Calculated properties

r2SCAN predicts that HfSc3Li3Se8 (#166) has an absolute value of eQV_zz/h at the scandium nucleus of 1.39 MHz, a max. NQR freq. (Sc) of 0.294 MHz, a Vzz at the Hf nucleus of -1.52 ×10²¹ V/m², a Hf-site field-gradient asymmetry parameter of 0.00, an absolute value of eQV_zz/h at the hafnium nucleus of 124 MHz and a max. NQR freq. (Hf) of 26.5 MHz.

r2SCAN+rVV10 predicts that BaCaAg2Sb2 (P-3m1) has an absolute value of eQV_zz/h at the calcium nucleus of 0.315 MHz, a max. NQR freq. (Ca) of 0.068 MHz, a Vzz at the Ag nucleus of 13.6 ×10²¹ V/m², an Ag-site field-gradient asymmetry parameter of 0.00, a Vzz at the Sb nucleus of -11.9 ×10²¹ V/m² and a Sb-site field-gradient asymmetry parameter of 0.00.

r2SCAN gives RuPdIn2 (P4/mmm) an absolute value of eQV_zz/h at the palladium nucleus of 67.0 MHz, a max. NQR freq. (Pd) of 20.1 MHz, a Vzz at the In nucleus of 2.54 ×10²¹ V/m², an In-site field-gradient asymmetry parameter of 0.00, an absolute value of eQV_zz/h at the indium nucleus of 47.3 MHz and a max. NQR freq. (In) of 7.89 MHz.

r2SCAN predicts that TiScLiO4 (#74) has an absolute value of eQV_zz/h at the scandium nucleus of 18.5 MHz, a max. NQR freq. (Sc) of 3.84 MHz, a Vzz at the Ti nucleus of -3.13 ×10²¹ V/m², a Ti-site field-gradient asymmetry parameter of 0.71, an absolute value of eQV_zz/h at the titanium nucleus of 18.7 MHz and a max. NQR freq. (Ti) of 3.78 MHz.

r2SCAN gives PtMgCa2Ba (#123) an absolute value of eQV_zz/h at the magnesium nucleus of 16.4 MHz and a max. NQR freq. (Mg) of 4.91 MHz.

r2SCAN+U predicts that CrIn2SbO8 (#65) has an absolute value of eQV_zz/h at the chromium nucleus of 5.35 MHz, a max. NQR freq. (Cr) of 2.68 MHz, a Vzz at the Sb nucleus of 12.6 ×10²¹ V/m², a Sb-site field-gradient asymmetry parameter of 0.82, an absolute value of eQV_zz/h at the antimony nucleus of 166 MHz and a max. NQR freq. (Sb) of 45.2 MHz.

r2SCAN+U predicts that Tc2NiKO8 (#12) has an absolute value of eQV_zz/h at the nickel nucleus of 5.07 MHz, a max. NQR freq. (Ni) of 2.56 MHz, a Vzz at the Tc nucleus of 7.76 ×10²¹ V/m², a Tc-site field-gradient asymmetry parameter of 0.66, an absolute value of eQV_zz/h at the technetium nucleus of 24.2 MHz and a max. NQR freq. (Tc) of 3.89 MHz.

r2SCAN predicts that Zn3Mg3Ca2Ge3 (#189) has an absolute value of eQV_zz/h at the magnesium nucleus of 6.21 MHz, a max. NQR freq. (Mg) of 1.86 MHz, a Vzz at the Zn nucleus of 2.95 ×10²¹ V/m², a Zn-site field-gradient asymmetry parameter of 0.29, an absolute value of eQV_zz/h at the zinc nucleus of 8.70 MHz and a max. NQR freq. (Zn) of 2.57 MHz.

r2SCAN predicts that Rb2HgO2 (I4/mmm) has an absolute value of eQV_zz/h at the oxygen nucleus of 8.76 MHz and a max. NQR freq. (O) of 2.63 MHz.

r2SCAN+U gives WCr2CuO8 (#65) an absolute value of eQV_zz/h at the chromium nucleus of 18.3 MHz, a max. NQR freq. (Cr) of 9.86 MHz, a Vzz at the W nucleus of 10.7 ×10²¹ V/m² and a W-site field-gradient asymmetry parameter of 0.31.

r2SCAN+rVV10 predicts that CuLa3N (#127) has an absolute value of eQV_zz/h at the nitrogen nucleus of 0.186 MHz and a max. NQR freq. (N) of 0.140 MHz.

r2SCAN predicts that Al2Zr4S (#12) has an absolute value of eQV_zz/h at the sulfur nucleus of 2.29 MHz and a max. NQR freq. (S) of 1.14 MHz.

r2SCAN+U predicts that VLa2CaO6 (#14) has an absolute value of eQV_zz/h at the lanthanum nucleus of 66.6 MHz, a max. NQR freq. (La) of 14.0 MHz, a Vzz at the V nucleus of 5.65 ×10²¹ V/m², a V-site field-gradient asymmetry parameter of 0.16, an absolute value of eQV_zz/h at the vanadium nucleus of 7.11 MHz and a max. NQR freq. (V) of 1.52 MHz.

r2SCAN predicts that Sn3Pt4TiLa2 (#115) has an absolute value of eQV_zz/h at the titanium nucleus of 4.31 MHz and a max. NQR freq. (Ti) of 0.923 MHz.

r2SCAN+rVV10 predicts that IrLa2S (#166) has an absolute value of eQV_zz/h at the sulfur nucleus of 0.133 MHz and a max. NQR freq. (S) of 0.067 MHz.

r2SCAN+rVV10 predicts that TaOBr2 (#12) has an absolute value of eQV_zz/h at the oxygen nucleus of 1.03 MHz and a max. NQR freq. (O) of 0.309 MHz.

r2SCAN predicts that Pa2BaLi2O7 (#139) has an absolute value of eQV_zz/h at the barium nucleus of 11.3 MHz, a max. NQR freq. (Ba) of 5.64 MHz, a Vzz at the Pa nucleus of 4.27 ×10²¹ V/m² and a Pa-site field-gradient asymmetry parameter of 0.00.

r2SCAN gives Ga4Zn5Mg2 (#71) an absolute value of eQV_zz/h at the gallium nucleus of 3.45 MHz and a max. NQR freq. (Ga) of 1.78 MHz.

r2SCAN gives Ag2MgInF7 (Imma) an absolute value of eQV_zz/h at the indium nucleus of 100 MHz and a max. NQR freq. (In) of 16.4 MHz.

r2SCAN gives Ba3ScRhO6 (R-3c) an absolute value of eQV_zz/h at the oxygen nucleus of 4.64 MHz and a max. NQR freq. (O) of 1.39 MHz.

r2SCAN gives CaNi4As2 (R-3m) an absolute value of eQV_zz/h at the arsenic nucleus of 45.9 MHz and a max. NQR freq. (As) of 23.0 MHz.

r2SCAN gives Pt2Mo-type MoNi2 (Immm) an absolute value of eQV_zz/h at the nickel nucleus of 12.3 MHz and a max. NQR freq. (Ni) of 6.84 MHz.

r2SCAN gives Au2NiTi (#59) an absolute value of eQV_zz/h at the nickel nucleus of 13.5 MHz and a max. NQR freq. (Ni) of 7.03 MHz.

r2SCAN gives InCu6O8Cl (#225) an absolute value of eQV_zz/h at the indium nucleus of 31.9 MHz, a max. NQR freq. (In) of 5.29 MHz, a Vzz at the Cl nucleus of -0.43 ×10²¹ V/m², a Cl-site field-gradient asymmetry parameter of 0.93, an absolute value of eQV_zz/h at the chlorine nucleus of 0.858 MHz and a max. NQR freq. (Cl) of 0.487 MHz.